When In4SiO8 (C2/m) (at 4 GPa) is calculated with DFT-r2SCAN, the d_max from Si to its first coordination shell is 1.696 Å and the dilatation ΔV/V is -5.043 %.